* Sr3P2 (space group P-3m1): r2SCAN+rVV10 conventional cell volume (Z = 1) 151.8 Å³
* Ta2Zr2C3Si (space group Imm2): r²SCAN conventional cell volume (16 atoms) 215.7 Å³
* half-Heusler SnNiTi (space group F-43m): GGA-PBEsol conventional cell volume (12 atoms) 202.2 Å³
* K2CdZnAs2 (space group P-6m2): PET-MAD-S 1.6 (machine-learned potential) conventional cell volume 168.6 Å³, number of formula units Z 1
* TiAg2K2S4 (space group C222): r²SCAN conventional cell volume 456.2 Å³, number of formula units Z 2
* GaTiSi (space group Cmcm): r²SCAN conventional cell volume (Z = 4) 179.3 Å³, volume per atom 14.94 Å³
* Bi3Au2Ba2 (space group C2/m): r2SCAN+rVV10 conventional cell volume 427.4 Å³, number of formula units Z 2
* Cr2SmSi2 (space group I4/mmm): r²SCAN conventional cell volume (10 atoms) 175.1 Å³
* GaZn3N3 (space group P63/mmc): r²SCAN conventional cell volume 173.0 Å³, number of atoms in the cell 14, volume per atom 12.36 Å³
* AsSeS (space group C2/m): vdW-DF-cx conventional cell volume 261.4 Å³, number of formula units Z 4, volume per atom 21.78 Å³
* Ag2TaNbO6 (space group R3): r²SCAN conventional cell volume (hexagonal axes) 365.4 Å³, number of atoms in the cell 30
* BiNd3O6 (space group Ia-3): r²SCAN conventional cell volume 1379 Å³, number of atoms in the cell 80
* Na6CS (space group P-6m2): GGA-PBE conventional cell volume 174.9 Å³, number of formula units Z 1
* In2Sc2As3N (space group I4/mmm): MACE-MPA-0 (machine-learned potential) conventional cell volume 319.7 Å³, number of atoms in the cell 16
* Ba3GeO (space group Pm-3m): GGA-PBE conventional cell volume 157.6 Å³, number of atoms in the cell 5, volume per atom 31.52 Å³
* Mn2OTe (space group P-6m2): GGA-PBE conventional cell volume (Z = 1) 66.08 Å³